First-principles data

Task: estimate the r²SCAN result for Sr3WN3 (space group No. 63).
Answer: energy above hull 70 meV/atom, cohesive energy 4.90 eV/atom, states at Fermi level 0.34 per eV per atom, unenhanced Sommerfeld coefficient 5.60 mJ/(mol K²), density 5.93 g/cm³ and formation energy with spin-orbit coupling -0.938 eV/atom

Q: What does r²SCAN give for Y5CuIn4 (space group No. 123)?
A: The energy above hull is 34 meV/atom, the cohesive energy is 3.94 eV/atom, the states at Fermi level is 0.58 per eV per atom, the unenhanced Sommerfeld coefficient is 13.7 mJ/(mol K²) and the density is 6.34 g/cm³.